Calculated properties

We ran the study of a defect (r2SCAN, against HSE06's band edges, with one trapped carrier's self-interaction removed) on an Ag_In center in ordered In0.25Al0.75N (space group Cm, monoclinic) and found that its formation energy of the defect with the Fermi level at mid-gap, under growth conditions that favour it is 4.32 eV. We ran the study of a defect (r2SCAN, against HSE06's band edges) on an In_Na center in NaB3 (space group P4/mbm, tetragonal) and found that its formation energy of the defect with the Fermi level at mid-gap, under growth conditions that favour it is 3.01 eV and its E_form (lowest-energy defect site, midgap E_F, growth conditions favouring the defect) is 3.01 eV. We ran the study of a defect (r2SCAN, against HSE06's band edges, with one trapped carrier's self-interaction removed) on C on P's site in MgBeSi2P4 (space group I-4) and found that its formation energy of the defect with the Fermi level at mid-gap, under growth conditions that favour it is 2.00 eV and its E_form (lowest-energy defect site, midgap E_F, growth conditions favouring the defect) is 2.00 eV. When a Ni_Cu center in CZSiS (space group Pmn2_1, orthorhombic) is calculated with the study of a defect (r2SCAN, against HSE06's band edges), the formation energy of the defect with the Fermi level at mid-gap, under growth conditions that favour it is 0.55 eV. When a Mg_i center in Al2CTe (space group I-42d, tetragonal) is calculated with the study of a defect (r2SCAN, against HSE06's band edges), the formation energy of the defect with the Fermi level at mid-gap, under growth conditions that favour it is 2.19 eV and the interstitial E_f at E_F = E_g/2 (elemental chemical potential) is 0.91 eV. When interstitial Be in chalcopyrite BeSiN2 (space group I-42d) is calculated with the study of a defect (r2SCAN, against HSE06's band edges), the formation energy of the defect with the Fermi level at mid-gap, under growth conditions that favour it is 1.40 eV and the interstitial E_f at E_F = E_g/2 (elemental chemical potential) is 1.15 eV.